DFT results

crystal & case & theory & theoretical smallest direct gap [eV] \\
\hline
lakargiite (calcium zirconate) & -1.6% uniaxial strain along [010] & GLLB-SC & 7.149 \\